Calculated properties

Task: estimate the DFT (r2SCAN) result for an interstitial C atom in a-TiO2 (mean over sites) (remark: the same calculation in HSE06 failed its lab check; a learned potential made the glass).
Answer: transition level above valence band (+4/+2) 2.42 eV and transition level above valence band (+2/0) 2.79 eV

Q: What does DFT (r2SCAN) give for Mg3NiPd2 in P-3m1 (remark: elastically unstable)?
A: The density is 6.32 g/cm³.

Task: estimate the r2SCAN+rVV10 with HSE06 band edges result for a S monovacancy in titanium disulfide (TiS2) in R-3m (remark: further charges may be stable).
Answer: transition level above valence band (+2/+1) 0.64 eV, transition level below conduction band (+2/+1) 0.02 eV, transition level above valence band (+1/0) 0.65 eV and transition level below conduction band (+1/0) 0.00 eV

Task: estimate the DFT (r2SCAN) result for RhNiTi6 in I4/mmm.
Answer: unscreened plasma energy of free electrons 3.34 eV, least unscreened plasma energy over polarisations 2.83 eV, lowest plasmon 16.10 eV, plasmonic quality −ε1/ε2 at 633 nm 0.17, sunlight absorbed by an opaque piece 39 % and daylight through a 10 nm film 25 %

Task: estimate the DFT (PBEsol) result for AuAg3Ti3 in Cmmm (-1.6% biaxial strain in the (010) plane).
Answer: lattice constant a 4.611 Å, lattice constant b 21.33 Å, lattice constant c 4.612 Å, density 9.723 g/cm³, mean distance to the nearest neighbour 2.732 Å and shortest distance from Au to its first shell of neighbours 2.716 Å

Task: estimate the DFT (r2SCAN) result for AlF3 in Pm-3m.
Answer: magnetic moment 0.00 μB/atom

Q: What does hybrid DFT (HSE06) give for Pb3Mg5Cs2 in I4/mmm?
A: The calculated band gap is 0.00 eV.

Task: estimate the DFT (r2SCAN) result for CdLiRbSeS in C2221.
Answer: formation energy -1.24 eV/atom

Q: What does r2SCAN+SOC give for holes in PdNa2P2O7 in C2/c (remark: The holes are so heavy that they may hop rather than move in bands, which the calculation assumes)?
A: The Seebeck coefficient at 600 K (doping 1e+18 per cm³) is 801 μV/K, the Seebeck coefficient at 600 K (doping 1e+19 per cm³) is 602 μV/K, the Seebeck coefficient at 600 K (doping 1e+20 per cm³) is 404 μV/K and the Seebeck coefficient at 600 K (doping 1e+21 per cm³) is 201 μV/K.

Q: What does DFT (r2SCAN) give for AuLa2Ge3 in Imm2?
A: The states at the Fermi level per eV per atom of its element (La 5d) is 0.89, the states at the Fermi level per eV per atom of its element (La 4f) is 0.089, the states at the Fermi level per eV per atom of its element (Au 5d) is 0.086, the states at the Fermi level per eV per atom of its element (Ge 4s) is 0.053 and the states at the Fermi level per eV per atom of its element (Ge 4p) is 0.23.

Q: What does r2SCAN+rVV10 give for Ba3As4 in Fdd2?
A: The bulk over shear modulus is 1.90, the longitudinal sound speed is 3.50 km/s, the transverse sound speed is 1.95 km/s, the mean sound speed is 2.17 km/s, the Debye temperature is 202 K and the minimum lattice thermal conductivity is 0.40 W/(m K).

Task: estimate the r2SCAN+rVV10 with HSE06 band edges result for a Cd monovacancy in SnCdCu2Te4 in I-42m (remark: further charges may be stable).
Answer: transition level above valence band (0/-1) 0.04 eV, transition level below conduction band (0/-1) 0.67 eV, transition level above valence band (-1/-2) 0.14 eV and transition level below conduction band (-1/-2) 0.57 eV

Q: What does DFT (r2SCAN) give for ScFe2GaC in Cmcm?
A: The elastic constant (C11) is 170 GPa, the elastic constant (C12) is 115 GPa, the elastic constant (C13) is 109 GPa, the elastic constant (C22) is 181 GPa, the elastic constant (C23) is 82.0 GPa and the elastic constant (C33) is 263 GPa.

Q: What does r2SCAN with HSE06 band edges give for Al on Si's site in Cu2CdSiTe2S2 in Fmm2 (in the growth that favours it most)?
A: The formation energy with Fermi level at valence band top (charge 0) is 0.96 eV and the formation energy with Fermi level at valence band top (charge -1) is 1.01 eV.

Task: estimate the DFT (r2SCAN) result for Ti3GeO8 in C222.
Answer: mean Bader charge (Ti) 2.37 e, mean Bader charge (Ge) 2.58 e and mean Bader charge (O) -1.21 e

Q: What does DFT (r2SCAN) give for Pt2SnSb3 in Pm?
A: The colour CIELAB (L*) is 78, the colour CIELAB (a*) is 0.00, the colour CIELAB (b*) is -4 and the colour CIELAB (C*) is 4.